DFT results

tetragonal La2Pt4ZnGa3 (P-4m2, #115) | r2SCAN meta-GGA | Re(ε) at 633 nm -5.5 | imaginary relative permittivity (2nk) at 633 nm 14